Computed values

Sr3Hf2VO9 (space group C2/m, No. 12)
functional: r2SCAN+U
remark: has imaginary modes
largest imaginary phonon frequency: -128 cm-1
phonon cut-off frequency ν_max: 867 cm-1
ωLO,max at Γ: 862 cm-1

Ba3HfTi2O9 (space group P-3m1, No. 164)
functional: r2SCAN
remark: has imaginary modes
largest imaginary phonon frequency: -111 cm-1
phonon cut-off frequency ν_max: 783 cm-1

ZrSnO4 (space group I41/a)
functional: r2SCAN
remark: has imaginary modes
largest imaginary phonon frequency: -70 cm-1
phonon cut-off frequency ν_max: 752 cm-1
ωLO,max at Γ: 743 cm-1

Pb3ZrF10 (space group Cmcm, No. 63)
functional: r2SCAN
remark: has imaginary modes
largest imaginary phonon frequency: -48 cm-1
phonon cut-off frequency ν_max: 555 cm-1
ωLO,max at Γ: 555 cm-1

La3As5O12 (space group I-43m, No. 217)
functional: r2SCAN
remark: has imaginary modes
largest imaginary phonon frequency: -131 cm-1
phonon cut-off frequency ν_max: 771 cm-1

Sr2ZrGeO6 (space group Fm-3m, No. 225)
functional: r2SCAN
remark: has imaginary modes
largest imaginary phonon frequency: -87 cm-1
phonon cut-off frequency ν_max: 840 cm-1

Ca2LaMoO6 (space group P21/c, No. 14)
functional: r2SCAN+U
remark: has imaginary modes
largest imaginary phonon frequency: -70 cm-1
phonon cut-off frequency ν_max: 750 cm-1

SrLaScO4 (space group Cmc21, No. 36)
functional: r2SCAN
remark: has imaginary modes
largest imaginary phonon frequency: -126 cm-1
phonon cut-off frequency ν_max: 739 cm-1

zinc zirconate (space group R-3c, No. 167)
functional: r2SCAN
remark: has imaginary modes
largest imaginary phonon frequency: -44 cm-1
phonon cut-off frequency ν_max: 730 cm-1

SrAu2SiS4 (space group I222, No. 23)
functional: r2SCAN+rVV10
remark: has imaginary modes
largest imaginary phonon frequency: -13 cm-1
phonon cut-off frequency ν_max: 522 cm-1
ωLO,max at Γ: 519 cm-1

Ag2TeO3 (space group C2/m)
functional: r2SCAN+rVV10
remark: has imaginary modes
largest imaginary phonon frequency: -27 cm-1
phonon cut-off frequency ν_max: 737 cm-1
ωLO,max at Γ: 736 cm-1

Ag3InF7 (space group Cm, No. 8)
functional: r2SCAN
remark: has imaginary modes
largest imaginary phonon frequency: -13 cm-1